Simulation summary

formula & symmetry & case & functional & remark & result \\
\hline
Ta2RuPtSn2 & I-42d & N on Sn's site, in the growth that favours it most & r2SCAN with HSE06 band edges & - & formation energy at the VBM for charge state +1 5.87 eV; formation energy at the VBM for charge state 0 6.11 eV; formation energy at the VBM for charge state -1 6.50 eV; formation energy at the VBM for charge state -2 7.39 eV; formation energy at the VBM for charge state -3 8.45 eV \\
marcasite-type RuSb2 & Pnnm & O on the Sb site (O_Sb), in the growth limit that most favours this defect & r2SCAN with HSE06 band edges & further charges may be stable & formation energy at the VBM for charge state +1 2.64 eV; formation energy at the VBM for charge state -1 3.85 eV \\
AgMgSb & I-4c2 & Ag self-interstitial (Ag_i), in the growth limit that most favours this defect & r2SCAN with HSE06 band edges & - & formation energy at the VBM for charge state +1 0.58 eV; formation energy at the VBM for charge state 0 0.87 eV \\
stannite CuZn2GaSe4 & I-42m & Mg on Ga's site, in the growth that favours it most & r2SCAN with HSE06 band edges & - & formation energy at the VBM for charge state 0 1.05 eV; formation energy at the VBM for charge state -1 1.11 eV \\
Cd4BeS5 & I-4 & interstitial Cd, in the growth that favours it most & r2SCAN with HSE06 band edges & - & formation energy at the VBM for charge state +2 -1.21 eV; formation energy at the VBM for charge state 0 3.22 eV \\
Li3NaSiO4 & I41/a & Si antisite on the Li site (Si_Li), Wyckoff position 16f (0.03, 0.09, 0.56), at the chemical potential limit most favorable to the defect & r2SCAN with HSE06 band edges & further charges may be stable & formation energy at the VBM for charge state +3 -8.37 eV; formation energy at the VBM for charge state +2 -4.01 eV \\
SrCa3Te4 & Cmmm & Sr vacancy, in the growth that favours it most & r2SCAN+rVV10 with HSE06 band edges & - & formation energy at the VBM for charge state +2 1.52 eV; formation energy at the VBM for charge state -1 2.51 eV; formation energy at the VBM for charge state -2 3.08 eV \\
GaBa2GeN & P21/m & Ga vacancy (V_Ga), in the growth limit that most favours this defect & r2SCAN+rVV10 with HSE06 band edges & further charges may be stable & formation energy at the VBM for charge state +3 0.85 eV; formation energy at the VBM for charge state +2 0.95 eV; formation energy at the VBM for charge state +1 1.25 eV; formation energy at the VBM for charge state -1 2.32 eV \\
Rb2CdSe2O6 & R-3m & Cd self-interstitial (Cd_i), in the growth limit that most favours this defect & r2SCAN with HSE06 band edges & further charges may be stable & formation energy at the VBM for charge state +2 -1.84 eV; formation energy at the VBM for charge state +1 1.33 eV; formation energy at the VBM for charge state 0 3.62 eV \\
c-Zr3N4 & I-43d & Sc on the Zr site (Sc_Zr), atomic chemical potentials pinned by the products of host decomposition & r2SCAN with HSE06 band edges & - & formation energy at the VBM for charge state 0 1.61 eV; formation energy at the VBM for charge state -1 1.62 eV \\
VMg2N3 & Cmc21 & Si on the vanadium site (Si_V), in the growth limit that most favours this defect & r2SCAN with HSE06 band edges & further charges may be stable & formation energy at the VBM for charge state 0 1.65 eV; formation energy at the VBM for charge state -1 2.52 eV \\
cubic Ca2Ge & - & Ca self-interstitial (Ca_i), in the growth limit that most favours this defect & r2SCAN with HSE06 band edges & further charges may be stable & formation energy at the VBM for charge state +2 -1.23 eV; formation energy at the VBM for charge state +1 -0.30 eV; formation energy at the VBM for charge state 0 0.71 eV \\